First-principles data

1. CsNi2In9 (P6/mmm, hexagonal): r²SCAN total spin moment 0.00 μB per formula unit
2. CaAl2Ge2O8 (P-1): r2SCAN+rVV10 total spin moment 0.00 μB per formula unit
3. Yb2CuWO6 (C2/m, monoclinic): r2SCAN+U total spin moment 1.0 μB per formula unit
4. Cu4Fe2SiGeS8 (Pm, monoclinic): PBEsol+SOC (remark: another spin order may be lower) total spin moment 8.00 μB per formula unit
5. Fe3Rh5Si2 (R-3m): r²SCAN total spin moment 0.00 μB per formula unit
6. VReBr6 (R-3, rhombohedral): r2SCAN+U total spin moment 0.00 μB per formula unit
7. ScAlO3 (P63/mmc): r²SCAN total spin moment 0.00 μB per formula unit
8. Rb2BeF6 (Fm-3m): r²SCAN total spin moment 2.00 μB per formula unit
9. MgNi4B (P6/mmm, hexagonal): r²SCAN total spin moment 0.00 μB per formula unit
10. Ba2Cd3Bi4 (Cmce, orthorhombic): r²SCAN total spin moment 0.00 μB per formula unit
11. Tc5Ge2As2 (C2/m, monoclinic): PBEsol total spin moment 0.00 μB per formula unit
12. MnFeAuAl3 (I4/mmm, tetragonal): PBEsol+SOC (remark: another spin order may be lower) total spin moment 2.05 μB per formula unit